Calculated properties

r²SCAN predicts that Au5Ag2In3 (C2/c) has a shortest distance between two atoms of 2.785 Å.